Computed values

- CaAl5 (P6/mmm): r²SCAN calcium 3d density of states at the Fermi energy per eV per calcium atom 0.29, aluminum 3p density of states at the Fermi energy per eV per aluminum atom 0.25
- TiPd8Ge2 (C2/m): r²SCAN titanium 3d density of states at the Fermi energy per eV per titanium atom 0.82, palladium 4d density of states at the Fermi energy per eV per palladium atom 0.18, germanium 4s density of states at the Fermi energy per eV per germanium atom 0.065, germanium 4p density of states at the Fermi energy per eV per germanium atom 0.36
- Y2PTe (R3m, no. 160): r2SCAN+rVV10 yttrium 4d density of states at the Fermi energy per eV per yttrium atom 0.84, phosphorus 3p density of states at the Fermi energy per eV per phosphorus atom 0.061, tellurium 5s density of states at the Fermi energy per eV per tellurium atom 0.004, tellurium 5p density of states at the Fermi energy per eV per tellurium atom 0.054
- NiSr2SbO6 (C2/m, no. 12): r2SCAN+U strontium 4d density of states at the Fermi energy per eV per strontium atom 0.001, nickel 3d density of states at the Fermi energy per eV per nickel atom 0.050, antimony 5s density of states at the Fermi energy per eV per antimony atom 0.003, antimony 5p density of states at the Fermi energy per eV per antimony atom 0.001, oxygen 2p density of states at the Fermi energy per eV per oxygen atom 0.025
- AuCu2Ge (Pnma, no. 62): r²SCAN copper 3d density of states at the Fermi energy per eV per copper atom 0.090, gold 5d density of states at the Fermi energy per eV per gold atom 0.089, germanium 4s density of states at the Fermi energy per eV per germanium atom 0.077, germanium 4p density of states at the Fermi energy per eV per germanium atom 0.38
- AgAuZn2 (Cm): r²SCAN silver 4d density of states at the Fermi energy per eV per silver atom 0.032, gold 5d density of states at the Fermi energy per eV per gold atom 0.054, zinc 3d density of states at the Fermi energy per eV per zinc atom 0.005
- RbZn3C4O12 (R32, no. 155): r²SCAN zinc 3d density of states at the Fermi energy per eV per zinc atom 0.11, carbon 2p density of states at the Fermi energy per eV per carbon atom 0.002, oxygen 2p density of states at the Fermi energy per eV per oxygen atom 0.45
- Sr2CoMnO6 (I4/mmm): r2SCAN+U strontium 4d density of states at the Fermi energy per eV per strontium atom 0.038, cobalt 3d density of states at the Fermi energy per eV per cobalt atom 0.45, manganese 3d density of states at the Fermi energy per eV per manganese atom 0.070, oxygen 2p density of states at the Fermi energy per eV per oxygen atom 0.67
- Al3Ho (R-3m, no. 166): r²SCAN holmium 5d density of states at the Fermi energy per eV per holmium atom 0.39, aluminum 3p density of states at the Fermi energy per eV per aluminum atom 0.19
- MoW4V (C2/m, no. 12): r²SCAN vanadium 3d density of states at the Fermi energy per eV per vanadium atom 0.51, tungsten 5d density of states at the Fermi energy per eV per tungsten atom 0.28, molybdenum 4d density of states at the Fermi energy per eV per molybdenum atom 0.32
- Pt2CoHf6 (Amm2, no. 38): r²SCAN hafnium 5d density of states at the Fermi energy per eV per hafnium atom 0.91, cobalt 3d density of states at the Fermi energy per eV per cobalt atom 0.44, platinum 5d density of states at the Fermi energy per eV per platinum atom 0.21
- Ni2Zr3Hf2 (C2/m, no. 12): r²SCAN hafnium 5d density of states at the Fermi energy per eV per hafnium atom 1.12, zirconium 4d density of states at the Fermi energy per eV per zirconium atom 0.85, nickel 3d density of states at the Fermi energy per eV per nickel atom 0.38
- Au2ZrSc2 (P4/mbm, no. 127): r²SCAN scandium 3d density of states at the Fermi energy per eV per scandium atom 0.77, zirconium 4d density of states at the Fermi energy per eV per zirconium atom 1.47, gold 5d density of states at the Fermi energy per eV per gold atom 0.067
- Ti5Ge3 (P63/mcm, no. 193): r²SCAN titanium 3d density of states at the Fermi energy per eV per titanium atom 0.81, germanium 4s density of states at the Fermi energy per eV per germanium atom 0.004, germanium 4p density of states at the Fermi energy per eV per germanium atom 0.057
- Ni12YB6 (Cmc21, no. 36): r²SCAN yttrium 4d density of states at the Fermi energy per eV per yttrium atom 0.46, nickel 3d density of states at the Fermi energy per eV per nickel atom 0.48, boron 2p density of states at the Fermi energy per eV per boron atom 0.24
- PtZr2Mg (P4mm, no. 99): r²SCAN zirconium 4d density of states at the Fermi energy per eV per zirconium atom 0.54, platinum 5d density of states at the Fermi energy per eV per platinum atom 0.15
- InFe2Sc8 (Imm2, no. 44): r²SCAN scandium 3d density of states at the Fermi energy per eV per scandium atom 0.63, iron 3d density of states at the Fermi energy per eV per iron atom 0.89, indium 5s density of states at the Fermi energy per eV per indium atom 0.010, indium 5p density of states at the Fermi energy per eV per indium atom 0.21
- LaRhPdSnSb (P4/nmm): r²SCAN lanthanum 5d density of states at the Fermi energy per eV per lanthanum atom 0.56, lanthanum 4f density of states at the Fermi energy per eV per lanthanum atom 0.092, rhodium 4d density of states at the Fermi energy per eV per rhodium atom 0.44, palladium 4d density of states at the Fermi energy per eV per palladium atom 0.25, tin 5s density of states at the Fermi energy per eV per tin atom 0.032, tin 5p density of states at the Fermi energy per eV per tin atom 0.31
- Ag2SnSbSe4 (I4/mmm): r2SCAN+rVV10 silver 4d density of states at the Fermi energy per eV per silver atom 0.25, tin 5s density of states at the Fermi energy per eV per tin atom 0.17, tin 5p density of states at the Fermi energy per eV per tin atom 0.19, antimony 5s density of states at the Fermi energy per eV per antimony atom 0.045, antimony 5p density of states at the Fermi energy per eV per antimony atom 0.30, selenium 4p density of states at the Fermi energy per eV per selenium atom 0.46
- Ga2Gd (P6/mmm, no. 191): r²SCAN gadolinium 5d density of states at the Fermi energy per eV per gadolinium atom 0.68, gadolinium 4f density of states at the Fermi energy per eV per gadolinium atom 0.026, gallium 4s density of states at the Fermi energy per eV per gallium atom 0.010, gallium 4p density of states at the Fermi energy per eV per gallium atom 0.16
- Al2Ga3Zr (Cmmm, no. 65): r²SCAN zirconium 4d density of states at the Fermi energy per eV per zirconium atom 0.75, gallium 4s density of states at the Fermi energy per eV per gallium atom 0.089, gallium 4p density of states at the Fermi energy per eV per gallium atom 0.20, aluminum 3p density of states at the Fermi energy per eV per aluminum atom 0.22
- Ga4Au3PdCa2 (P-4m2, no. 115): r²SCAN calcium 3d density of states at the Fermi energy per eV per calcium atom 0.39, palladium 4d density of states at the Fermi energy per eV per palladium atom 0.26, gold 5d density of states at the Fermi energy per eV per gold atom 0.10, gallium 4s density of states at the Fermi energy per eV per gallium atom 0.046, gallium 4p density of states at the Fermi energy per eV per gallium atom 0.51
- Zn3AuPtPdZr3 (P-6, no. 174): r²SCAN zirconium 4d density of states at the Fermi energy per eV per zirconium atom 1.15, palladium 4d density of states at the Fermi energy per eV per palladium atom 0.16, platinum 5d density of states at the Fermi energy per eV per platinum atom 0.20, gold 5d density of states at the Fermi energy per eV per gold atom 0.080, zinc 3d density of states at the Fermi energy per eV per zinc atom 0.010
- OsDyB4 (Pbam, no. 55): r²SCAN dysprosium 5d density of states at the Fermi energy per eV per dysprosium atom 0.14, osmium 5d density of states at the Fermi energy per eV per osmium atom 0.35, boron 2p density of states at the Fermi energy per eV per boron atom 0.071